Computed values

## NiHfO3 (R-3)
r²SCAN+U results
formation energy: -2.72 eV per atom

## NaSm2IrO6 (P21/c)
DFT-r2SCAN results
formation energy: -2.50 eV per atom

## Y5ScAl4 (P4/mmm)
DFT-r2SCAN results
formation energy: -0.35 eV per atom

## Cu2In6O5Br5 (Cmcm)
DFT-r2SCAN results
formation energy: -1.18 eV per atom

## PtZn4 (P213)
DFT-r2SCAN results
formation energy: -0.33 eV per atom

## Ca8In2Bi (C2/m)
DFT-r2SCAN results
formation energy: -0.48 eV per atom

## Na2AgRhCl6 (Fm-3m)
DFT (LDA) results
remark: doubtful: it includes the strain energy of another functional's geometry
formation energy: -1.19 eV per atom

## TaNi3 (Pmmn)
DFT-HSE06 results
formation energy: -0.29 eV per atom